Calculated properties

* Cs$_2$TlBiF$_6$ (#225), mobile electrons: r2SCAN + SOC Seebeck coefficient at 300 K and a carrier concentration of 1e+18 cm⁻³ -391 uV/K, Seebeck coefficient at 300 K and a carrier concentration of 1e+19 cm⁻³ -202 uV/K, Seebeck coefficient at 300 K and a carrier concentration of 1e+20 cm⁻³ -65 uV/K
* Sr0.5Ca1.5SiO4 (P21/c), random alloy: HSE06 calculated band gap including spin-orbit coupling 6.49 eV, calculated bowing constant of the band gap 0.47 eV
* InTe (#160), at 300 K: r2SCAN+rVV10 median velocity of phonons carrying heat along the worst-conducting direction 0.73 km/s, τ$_{median}$ of heat carriers along the axis of smallest κ 73 ps
* PbSe$_3$ (#11), (10-1) face, top layer Se, then Se and Pb, from the bulk band edges: HSE06 valence band maximum below the vacuum level 4.99 eV
* Ta$_6$S(10-1) [C2/c] contact to Zr$_3$GeO$_8$(001) [I-42m]: r2SCAN+rVV10 with HSE06 band edges (remark: this method failed a lab check: a barrier's change between two metals on one substrate) n-SBH 1.12 eV, p-SBH 4.60 eV
* CsNi$_3$Ag$_5$ (#191): r²SCAN atomic volume 22.4 A^3/atom
* V$_4$O$_7$F$_5$ (#1): r2SCAN+U shifted to the HSE06 gap calculated energy difference ΔE (absorption onset minus band gap) 0.05 eV, photon energy hν at the 10 per micron onset of direct absorption 2.97 eV, 589 nm absorption coefficient due to k-conserving transitions 0.00 per μm, photovoltaic efficiency limit of a 0.5 μm film from direct optical transitions 12.6 %
* Ba$_3$In$_2$WO$_9$ (#71): r²SCAN average Bader volume per Ba atom 22.3 Å³, average Bader volume per In atom 11.1 Å³, average Bader volume per W atom 8.5 Å³, average Bader volume per O atom 13.3 Å³
* VWMo (#12): r²SCAN bare conduction-electron plasma energy E$_p$ 6.73 eV, unscreened plasma energy (minimum over polarisation directions) 6.60 eV, first (lowest) plasmon energy 11.03 eV, Q$_{LSP}$ (−ε′/ε″) at 633 nm 0.01, α$_s$ (opaque sample) 35 %, light transmittance τ$_v$ of a 10 nm layer 16 %
* SrCaCoO$_4$ (#2): r2SCAN+U average Bader volume per Sr atom 17.3 Å³, average Bader volume per Ca atom 11.9 Å³, average Bader volume per Co atom 8.6 Å³, average Bader volume per O atom 16.3 Å³
* TiAlN$_2$(001) [P4/mmm] [rock salt (100)] on potassium zinc fluoride (100) [Pm-3m]: r2SCAN+rVV10 shortest interfacial contact distance 2.03 Å, interfacial dipole shift 0.212 eV
* ordered TiRhSb$_{0.5}$As$_{0.5}$ (#6): r²SCAN E$_f$ -0.96 eV per atom
* Nb3Ru4Ir (I4/mmm): PBEsol min. optical phonon freq. at Γ (imag. as negative) 107.1 cm-1
* CuSbTe (Pnma): PET-OMAD-S (machine-learned potential) E$_f$ 0.00 eV per atom
* SnSb$_2$Se$_5$ (#1): r2SCAN+rVV10 in-plane electron mass 0.81 m_0, electron density-of-states effective mass 1.3 m_0, effective conduction band density of states (300 K) 3.8e+19 cm⁻³, energy separation between the two lowest conduction bands 0.27 eV, effective hole mass 1.2 m_0, in-plane hole effective mass 0.81 m_0
* BaSrTa$_2$O$_7$ (#71), mobile electrons: r2SCAN + SOC peak thermoelectric power factor per relaxation time at 300 K 6.5 ×10¹⁰ W/(m K² s), peak thermoelectric power factor per relaxation time at 600 K 18 ×10¹⁰ W/(m K² s), peak thermoelectric power factor per relaxation time at 900 K 30 ×10¹⁰ W/(m K² s)
* HfTa2Sn (P21/m): r²SCAN reflectance at 450 nm 47 %, reflectance at 550 nm 51 %, reflectance at 633 nm 52 %, reflectance at 650 nm 53 %
* Ni3Ga (I4/mmm): r²SCAN PDOS(E$_F$) of nickel 3d orbitals per eV per atom of Ni 1.65, PDOS(E$_F$) of gallium 4s orbitals per eV per atom of Ga 0.041, PDOS(E$_F$) of gallium 4p orbitals per eV per atom of Ga 0.22
* Au$_2$SnSTe$_2$ (#156), on the lattice of In2SnSTe2: PET-MAD-S 1.6 (machine-learned potential) (remark: doubtful: a control may not isolate what it is meant to, or may not be quite as described) min. optical phonon freq. at Γ (imag. as negative) -54.39 cm-1
* Na3BaCa2BiSb2 (Amm2): r2SCAN+rVV10 E$_f$ -0.95 eV per atom
* NaPbMnO$_4$ (#74): r2SCAN+U electron effective mass along b 0.35 m_0, electron effective mass m$_e$* along the a direction 0.43 m_0, electron effective mass along the c axis 0.53 m_0
* ordered ZnSe$_{0.75}$S$_{0.25}$ (#160): r²SCAN mean energy of the longitudinal polar phonons 34 meV
* ScNiRhAl (#216): r²SCAN DOS(E$_F$) 0.67 per eV per atom
* Cs4Mg3CdF12 (R-3m): HSE06 calculated VBM–CBM gap 7.75 eV